We ran r2SCAN+rVV10 with HSE06 band edges on cubic BP (110) with a SiC (110) [F-43m] overlayer and found that its VBO (SiC − BP) is -1.66 eV.
We ran r2SCAN+rVV10 with HSE06 band edges on hexagonal CuAlO2 (11-20) with an orthorhombic AlGaN2 (100) [wurtzite (11-20)] overlayer and found that its VBO (AlGaN2 − CuAlO2) is -0.531 eV and its CBO (AlGaN2 − CuAlO2) is 0.354 eV.
When P63/mmc InGaO3(10-10) on Pnma SrZnO2(001), fit 3 is calculated with r2SCAN+rVV10 with HSE06 band edges, the VBO (InGaO3 − SrZnO2) is -0.427 eV and the CBO (InGaO3 − SrZnO2) is -0.985 eV.
We ran r2SCAN+rVV10 with HSE06 band edges on hexagonal MoTe2 (0001) with an orthorhombic KCuO2 (110) overlayer and found that its VBO (KCuO2 − MoTe2) is -0.751 eV and its CBO (KCuO2 − MoTe2) is 0.984 eV.